Computed values

amorphous C:H (22 at.% H, 2.063 g/cm3) was studied in r2SCAN+rVV10 (remark: a learned potential made the glass; this method failed its lab check; its conductivities tend to be low), where its k$_{AF}$ (T = 300 K) equals 1.38 W m-1 K-1 and its thermal diffusivity at 300 K equals 0.790 mm²/s. LaY$_{2}$Se$_{3}$ (P-3m1, #164) was studied in r2SCAN+rVV10, where its CIE 1976 lightness equals 74, its a* equals 3, its CIELAB yellow-blue coordinate b* equals 43 and its CIE 1976 a,b chroma equals 43. Measurements on ScN (Fm-3m) find a = 4.505 Å (NaCl type). cubic scandium mononitride was studied in SCAN, where its lattice parameter along the a axis equals 4.492 angstrom. GaNpO (Pmmn, #59) was studied in r2SCAN, where its D(E$_{F}$) with spin-orbit interaction equals 0.54 per eV per atom.